orthorhombic LaUSe5 (space group Pmmn) | r2SCAN | mass per unit volume 7.52 g/cm³ | signed distance to the hull of all other phases (positive above) 42 meV/atom | cohesion energy 4.69 eV per atom | DOS(EF) 0.20 per eV per atom
hexagonal NaCuCo2O4 (space group P6_3/mmc) | r2SCAN | mass per unit volume 5.84 g/cm³ | signed distance to the hull of all other phases (positive above) 1 meV/atom | cohesion energy 4.57 eV per atom
cubic BaF2, +2.4% [001] uniaxial strain | PBEsol | mass per unit volume 4.931 g/cm³ | mean nearest-neighbour distance 2.677 Å | d_min(F–first shell) 2.677 Å | largest F–ligand distance in the first coordination shell 2.677 Å | average strain perpendicular to the loading direction -0.756 %; vs experiment: unstrained BaF2 (Fm-3m): density = 4.88 g/cm³ (single crystal)
rhombohedral Ba2NH (space group R-3m) | r2SCAN | mass per unit volume 5.01 g/cm³ | signed distance to the hull of all other phases (positive above) 13 meV/atom | cohesion energy 3.47 eV per atom